ZnAl2S4 in Pmm2, #25 was studied in r²SCAN, where its density equals 2.80 g/cm³, its energy above competing phases equals 60 meV/atom and its cohesive energy equals 4.07 eV/atom. Experimentally, ZnAl2S4 (wurtzite, P63mc) has a density of 2.65 g/cm³ (direct experimental density, not x-ray). Within r2SCAN+rVV10, PtSeS in F-43m, #216 is found to have a density of 7.76 g/cm³, an energy above competing phases of 15 meV/atom and a cohesive energy of 4.40 eV/atom. Within r²SCAN, Be2TcN3 in P63/mmc, #194 is found to have a density of 5.36 g/cm³, an energy above competing phases of -99 meV/atom and a cohesive energy of 5.54 eV/atom. Within r²SCAN, Y4PtCd in F-43m, #216 is found to have a density of 6.83 g/cm³, an energy above competing phases of -13 meV/atom, a cohesive energy of 4.53 eV/atom and a states at Fermi level of 0.85 per eV per atom.